Q: What does r²SCAN+U give for monoclinic Ba<sub>4</sub>Co<sub>6</sub>F<sub>19</sub> (C2, no. 5)?
A: The bulk over shear modulus is 2.29, the longitudinal sound speed is 4.56 km/s, the transverse sound speed is 2.40 km/s, the mean sound speed is 2.68 km/s, the Debye temperature is 327 K and the minimum lattice thermal conductivity is 0.88 W/(m K).

Task: estimate the r²SCAN+rVV10 result for monoclinic zirconium trisulphide (ZrS<sub>3</sub>) (P2<sub>1</sub>/m, no. 11) (at T = 300 K).
Answer: lattice thermal conductivity (a) 12 W/(m K), lattice thermal conductivity (b) 23 W/(m K) and lattice thermal conductivity (c) 1.9 W/(m K)

Q: What does r2SCAN give for trigonal PuZn<sub>2</sub>P<sub>2</sub> (P-3m1, no. 164)?
A: The plasma frequency is 1.11 eV, the rms Fermi velocity is 2.24 ×10⁵ m/s, the resistivity times mean free path is 97.9 ×10⁻¹⁶ Ω m², the lowest plasma frequency is 0.82 eV, the highest plasma frequency is 1.23 eV and the resistivity times mean free path along best axis is 81.3 ×10⁻¹⁶ Ω m².

Q: What does r2SCAN give for monoclinic Na<sub>4</sub>CdFe<sub>2</sub>SnO<sub>8</sub> (C2/m, no. 12)?
A: The bulk modulus is 112 GPa.

Q: What does r2SCAN give for tetragonal Mg<sub>3</sub>WIr<sub>4</sub> (P4/mmm, no. 123)?
A: The elastic constant (C11) is 371 GPa, the elastic constant (C12) is 97.7 GPa, the elastic constant (C13) is 145 GPa, the elastic constant (C33) is 274 GPa, the elastic constant (C44) is 130 GPa and the elastic constant (C66) is 85.0 GPa.

Task: estimate the r2SCAN result for D019 MoRh<sub>3</sub> (P6<sub>3</sub>/mmc, no. 194).
Answer: plasma energy 4.9 eV, root mean square Fermi speed 0.39 ×10⁶ m/s, states of both spins at Fermi level 0.85 per eV per atom, electron phonon coupling lambda 0.46, transport electron phonon coupling 0.44 and phonon energy below which half of the transport coupling lies 22 meV

Q: What does HSE06 give for DyCu4In (F-43m)?
A: The undoped Seebeck coefficient (300 K) is 15 μV/K, the undoped Seebeck coefficient (600 K) is 21 μV/K and the undoped Seebeck coefficient (900 K) is 27 μV/K.

Task: estimate the MACE-MPA-0 (machine-learned potential) result for trigonal Cs<sub>3</sub>ClBr<sub>2</sub> (P-3m1, no. 164).
Answer: energy of formation -1.97 eV/atom

Task: estimate the r²SCAN+rVV10 shifted to the HSE06 gap result for triclinic C<sub>8</sub>H<sub>13</sub>Cl<sub>2</sub>N<sub>5</sub>O<sub>4</sub>Zn (P-1, no. 2).
Answer: refractive index at 589 nm (at 37° from a) 1.57, refractive index at 589 nm (at 25° from b) 1.82 and refractive index at 589 nm (at 46° from c) 1.86

Q: What does r2SCAN give for orthorhombic Fe<sub>3</sub>Pd<sub>5</sub> (Cmmm, no. 65)?
A: The mean on site force constant (Fe) is 94 N/m and the mean on site force constant (Pd) is 151 N/m.

Q: What does r²SCAN+rVV10 give for a C14H10AgN5O3S2(001) slab (P2/c) (H-terminated, with N beneath, from the bulk band edges)?
A: The surface electron affinity is 3.64 eV.

Q: What does r2SCAN give for V8Cr2Ir (C2/m)?
A: The field gradient Vzz (Cr) is 1.57 ×10²¹ V/m², the field gradient's asymmetry (Cr) is 0.05, the quadrupole coupling size (Cr) is 5.69 MHz and the highest NQR line (Cr) is 2.85 MHz.

Task: estimate the r2SCAN result for orthorhombic CrCoIr<sub>2</sub> (Pmmn, no. 59) (remark: metallic, and in good metals electrons carry most of the heat).
Answer: bulk over shear modulus 1.81, longitudinal sound speed 5.09 km/s, transverse sound speed 2.87 km/s, mean sound speed 3.19 km/s, Debye temperature 404 K and minimum lattice thermal conductivity 1.1 W/(m K)

Task: estimate the HSE06 result for the neutral point defect V<sub>Au</sub> in tetragonal Sr<sub>2</sub>CaAu<sub>2</sub> (P4/mbm, no. 127) (supercell size: 40 atoms).
Answer: density of states within about 0.4 eV of the Fermi level 0.509 states/eV per atom

Q: What does HSE06 give for tetragonal Cs<sub>2</sub>K<sub>2</sub>TeO<sub>5</sub> (P4<sub>2</sub>/mnm, no. 136)?
A: The computed least direct gap is 3.98 eV, the computed band gap with spin-orbit coupling is 3.95 eV and the computed least direct gap with spin-orbit coupling is 3.98 eV.

Q: What does r²SCAN+rVV10 give for tetragonal HoAgTe<sub>2</sub> (P-42<sub>1</sub>m, no. 113)?
A: The electron density of states mass is 0.74 m_e, the effective density of conduction states at 300 K is 1.6e+19 per cm³, the distance to the next conduction band is 0.04 eV, the hole mass is 0.43 m_e, the hole density of states mass is 0.42 m_e and the effective density of valence states at 300 K is 6.9e+18 per cm³.

Q: What does r2SCAN give for Mn2FeRh (I-4m2)?
A: The plasma frequency is 3.74 eV, the rms Fermi velocity is 3.95 ×10⁵ m/s, the resistivity times mean free path is 16.0 ×10⁻¹⁶ Ω m², the lowest plasma frequency is 3.28 eV, the highest plasma frequency is 4.54 eV and the resistivity times mean free path along best axis is 11.8 ×10⁻¹⁶ Ω m².

Q: What does r²SCAN+rVV10 and r²SCAN give for tetragonal Ba<sub>4</sub>TiSb<sub>4</sub> (P4<sub>2</sub>/nmc, no. 137)?
A: The mean longitudinal polar phonon is 16 meV.

Q: What does r2SCAN give for Sc6Mg2C (Fm-3m)?
A: The unscreened plasma energy of free electrons is 1.63 eV, the lowest plasmon is 12.04 eV, the plasmonic quality −ε1/ε2 at 633 nm is 0.17, the sunlight absorbed by an opaque piece is 47 %, the daylight through a 10 nm film is 40 % and the mean interband ε2 from 800 to 2500 nm is 35.

Task: estimate the r2SCAN result for tetragonal Zr<sub>2</sub>CN (P4/mmm, no. 123).
Answer: volume 12.6 Å³/atom

Task: estimate the r²SCAN+rVV10 result for monoclinic PoAt<sub>2</sub>Br<sub>6</sub> (C2/c, no. 15).
Answer: volume 39.2 Å³/atom

Task: estimate the r2SCAN result for monoclinic La<sub>3</sub>Cu<sub>2</sub>Si<sub>4</sub> (C2/m, no. 12).
Answer: mean interband ε2 from 800 to 2500 nm 21

Q: What does r²SCAN+U give for RbSnMoF6 (Imma)?
A: The electron density of states mass is 0.89 m_e, the effective density of conduction states at 300 K is 2.1e+19 per cm³, the distance to the next conduction band of its spin is 0.59 eV, the hole mass is 2.3 m_e, the hole density of states mass is 2.3 m_e and the effective density of valence states at 300 K is 8.6e+19 per cm³.

Task: estimate the r²SCAN+U result for cubic V<sub>2</sub>SiO<sub>4</sub> (Fd-3m, no. 227).
Answer: energy of formation -2.61 eV/atom

Q: What does r²SCAN+rVV10 give for orthorhombic Fr<sub>2</sub>BePo<sub>2</sub> (Ibam, no. 72)?
A: The field gradient Vzz (Po) is -36.6 ×10²¹ V/m² and the field gradient's asymmetry (Po) is 0.33.

Q: What does r2SCAN give for Ca2LaNbO6 (P21/c)?
A: The volume is 14.0 Å³/atom.

Q: What does r2SCAN give for orthorhombic SrAu<sub>4</sub>Ga (Cmcm, no. 63)?
A: The field gradient Vzz (Sr) is -2.73 ×10²¹ V/m², the field gradient's asymmetry (Sr) is 0.67, the quadrupole coupling size (Sr) is 20.1 MHz, the highest NQR line (Sr) is 3.23 MHz, the field gradient Vzz (Ga) is 5.87 ×10²¹ V/m² and the field gradient's asymmetry (Ga) is 0.61.

Task: estimate the vdW-DF2 result for post-perovskite calcium iridate.
Answer: spin moment of Ir 0.40 μB

Q: What does r²SCAN+rVV10 give for monoclinic K<sub>2</sub>In<sub>2</sub>Se<sub>3</sub> (C2/m, no. 12)?
A: The field gradient Vzz (In) is -11.7 ×10²¹ V/m², the field gradient's asymmetry (In) is 0.03, the quadrupole coupling size (In) is 218 MHz and the highest NQR line (In) is 36.3 MHz.

Task: estimate the PBEsol result for tetragonal SrNbNO<sub>2</sub> (P4mm, no. 99).
Answer: volume 13.6 Å³/atom

Q: What does r2SCAN give for tetragonal Ti<sub>2</sub>MoP<sub>2</sub> (P4/mbm, no. 127)?
A: The permittivity at 633 nm (ε1) is -3.7 and the permittivity at 633 nm (ε2) is 20.

Q: What does PET-OMat-S (machine-learned potential) give for tetragonal Zr<sub>2</sub>Ni<sub>2</sub>Sn (P4<sub>2</sub>/mnm, no. 136)?
A: The energy of formation is -0.60 eV/atom.